{"formula": "Ca-Ag-In compound Ca₄AgIn", "sg": "P2₁/m", "xc": "DFT-r2SCAN", "enthalpy of formation [eV/atom]": -0.3}
{"formula": "Zr₄O₂SbS", "sg": "P6̄m2", "case": "shear strain of +1.5% between the [0001] and [11̄00] directions", "xc": "v2-sregTM", "DOS within ~0.2 eV of E_F [states/eV per atom]": 0.501}
{"formula": "Ba-Pd-Bi compound Ba₂Pd₁₂Bi₇", "sg": "P3̄", "xc": "DFT-r2SCAN", "enthalpy of formation [eV/atom]": -0.4}
{"formula": "Pt-Ni-In compound Pt₂NiIn", "sg": "P4/mmm", "xc": "DFT-r2SCAN", "C11 [GPa]": 272, "C12 [GPa]": 158, "C13 [GPa]": 165, "C33 [GPa]": 272, "C44 [GPa]": 95.0, "C66 [GPa]": 113}
{"formula": "Mg-Pd-Ag compound Mg₃PdAg", "sg": "Cmcm", "xc": "DFT-r2SCAN", "ε_2^inter(0.5 eV)": 75, "ε_2^inter(0.75 eV)": 22, "ε_2^inter(1 eV)": 8.4, "ε_2^inter(1.25 eV)": 4.6, "ε_2^inter(1.5 eV)": 5.0, "ε_2^inter(2 eV)": 10}
{"formula": "Ba₄SrSn₃O₁₂ (barium strontium tin oxide)", "sg": "Im3̄m", "xc": "DFT-r2SCAN", "plasma frequency [eV]": 1.24, "root mean square (RMS) electron velocity on the Fermi surface [×10⁵ m/s]": 1.25, "λ × ρ_0 [×10⁻¹⁶ Ω m²]": 43.0, "degree of transport spin polarisation [%]": -100}
{"formula": "GdB₃O₆", "sg": "Ibam", "xc": "DFT-r2SCAN", "remark": "the magnetic order is undecided", "net magnetic moment μ [μB per atom]": 0.0}
{"formula": "CuZnF4", "sg": "C2/m", "xc": "r²SCAN+U", "shear modulus μ [GPa]": 34, "elastic modulus [GPa]": 94}
{"formula": "Ga₂Se₃O₁₂", "sg": "R3̄", "xc": "DFT-r2SCAN", "F_vib including zero-point energy at 50 K [meV atom⁻¹]": 77, "F_vib including zero-point energy at 100 K [meV atom⁻¹]": 75, "F_vib including zero-point energy at 200 K [meV atom⁻¹]": 66, "F_vib including zero-point energy at 298 K [meV atom⁻¹]": 50, "F_vib including zero-point energy at 600 K [meV atom⁻¹]": -34, "F_vib including zero-point energy at 1000 K [meV atom⁻¹]": -198}
{"formula": "SrPdAuSi₂ (strontium palladium gold silicide)", "sg": "I4̄m2", "case": "uniaxially strained by +2.4% along [110]", "xc": "LDA (VWN)", "DOS within ~0.2 eV of E_F [states/eV per atom]": 0.447}
{"formula": "Y-Co-Bi compound Y₆CoBi₂", "sg": "Imm2", "xc": "r²SCAN+rVV10", "enthalpy of formation [eV/atom]": -0.6}
{"formula": "Sr-Mg-Ir compound Sr₂MgIr₂", "sg": "C2/c", "xc": "DFT-r2SCAN", "shortest Ir–Ir distance [angstrom]": 2.53, "Mg–Ir nearest-neighbor distance [angstrom]": 2.70, "Sr–Ir nearest-neighbor distance [angstrom]": 3.14}
{"formula": "ordered Mg₀.₅Hg₀.₅O", "sg": "C2/c", "xc": "DFT-r2SCAN", "K_0 [GPa]": 103}
{"formula": "Mo₃ZrS₇Cl", "sg": "P1", "case": "two widely spaced dopants", "xc": "DFT-r2SCAN", "remark": "doubtful: it includes the strain energy of another functional's geometry", "pairwise interaction energy ΔE_int (positive = repulsive) [eV]": 1.704}
{"formula": "SnWO₄(110) on a triclinic HfZrO₄(101) [baddeleyite (-101)] substrate", "xc": "r²SCAN+rVV10", "W_sep [J/m²]": 1.14, "minimum atom–atom distance between film and substrate [angstrom]": 2.06, "potential step due to the interface dipole [eV]": 2.17}
{"formula": "CsNb₄Br₁₁ (cesium niobium bromide)", "sg": "Pmma", "case": "hydrogen in an interstitial position", "xc": "r²SCAN+rVV10 with HSE06 band edges", "(+/0) donor level above the valence band [eV]": 0.18, "(+/0) donor level below the conduction band [eV]": 0.92}